Calculated properties

Q: What does PBE+D3(BJ) give for a 2D sheet of S5 Se3 Sn4 (Pm) (2 layers)?
A: The cleavage energy E_cl is 0.4 J m-2.

Task: estimate the r²SCAN+rVV10 result for K2 O2 Sr1 (P-3m1).
Answer: calculated density 3.38 g/cm3 and atomisation energy per atom 3.74 eV per atom